DFT results

Q: What does PBEsol give for Si2CGe (Cm, monoclinic)?
A: The conventional cell volume is 359.9 Å³ and the number of atoms in the cell is 24.

Q: What does rigid-ion Morse (force field) give for Ba2TiZrO6 (P4/mmm)?
A: The conventional cell volume is 138.5 Å³ and the number of atoms in the cell is 10.

Q: What does HSE06 give for Ba4ZnHgO6 (Cc, monoclinic)?
A: The conventional cell volume is 889.3 Å³ and the number of formula units Z is 4.

Task: estimate the MACE-MPA-0 (machine-learned potential) result for ZrMn2V (P4/mmm).
Answer: conventional cell volume 55.59 Å³, number of formula units Z 1 and volume per atom 13.90 Å³

Q: What does PET-OMAD-S (machine-learned potential) give for GaAl5 (C2/m)?
A: The conventional cell volume (Z = 2) is 195.4 Å³.

Task: estimate the PBEsol result for MgAg2Al (Fm-3m).
Answer: conventional cell volume 265.2 Å³ and number of formula units Z 4

Task: estimate the LDA result for tetrataenite (NiFe).
Answer: conventional cell volume (2 atoms) 20.67 Å³

Q: What does r2SCAN give for ZrOs2Si2 (Pbca, orthorhombic)?
A: The conventional cell volume is 602.8 Å³ and the number of atoms in the cell is 40.

Task: estimate the BEEF-vdW result for Fe3Al (Fm-3m, cubic).
Answer: conventional cell volume 193.3 Å³ and number of atoms in the cell 16

Q: What does GFN1-xTB (tight binding) give for fluorite-type NiSi2?
A: The conventional cell volume is 179.6 Å³ and the number of formula units Z is 4.

Task: estimate the r2SCAN result for Ni2Ge (P-62m, hexagonal).
Answer: conventional cell volume (Z = 3) 105.2 Å³

Task: estimate the r2SCAN result for Ni3Pt4 (I4/mmm, tetragonal).
Answer: conventional cell volume (Z = 2) 188.2 Å³

Q: What does r2SCAN+D3(BJ)-ATM give for Mg2Cd2ZnS5 (Imm2, orthorhombic)?
A: The conventional cell volume is 455.5 Å³, the number of formula units Z is 2 and the volume per atom is 22.78 Å³.

Task: estimate the r2SCAN+rVV10 result for Hg(HF)F2·H2O (C2/m, monoclinic).
Answer: conventional cell volume (Z = 4) 338.9 Å³ and volume per atom 10.59 Å³

Task: estimate the r2SCAN+rVV10 result for Cs2ZnGe3Te8 (P212121, orthorhombic).
Answer: conventional cell volume (Z = 4) 2023 Å³

Task: estimate the r2SCAN+U result for GaVO2 (C2/m).
Answer: conventional cell volume (8 atoms) 92.00 Å³

Task: estimate the r2SCAN result for CaB2C4 (I4/mmm, tetragonal).
Answer: conventional cell volume 104.9 Å³ and number of atoms in the cell 14

Task: estimate the GFN1-xTB (tight binding) result for B8N7P (Pm, monoclinic).
Answer: conventional cell volume (16 atoms) 106.1 Å³ and volume per atom 6.631 Å³

Q: What does AM05 give for TiTa2Al4 (I4/mmm, tetragonal)?
A: The conventional cell volume (Z = 2) is 235.0 Å³.

Q: What does r2SCAN+rVV10 give for Mn2SbI (R-3m, rhombohedral)?
A: The conventional cell volume (hexagonal axes) is 309.6 Å³, the number of formula units Z is 3 and the volume per atom is 25.80 Å³.

Task: estimate the r2SCAN result for Ca3Ru6B5 (P-6m2, hexagonal).
Answer: conventional cell volume (14 atoms) 193.5 Å³

Task: estimate the PBEsol result for CoPdNiSi6 (P3m1, trigonal).
Answer: conventional cell volume 122.9 Å³ and number of atoms in the cell 9

Task: estimate the r2SCAN result for CsYSiS4 (P212121, orthorhombic).
Answer: conventional cell volume (Z = 4) 763.3 Å³ and volume per atom 27.26 Å³

Q: What does PET-OMat-S (machine-learned potential) give for RuPtPdNi (Pmmm, orthorhombic)?
A: The conventional cell volume is 55.70 Å³, the number of formula units Z is 1 and the volume per atom is 13.92 Å³.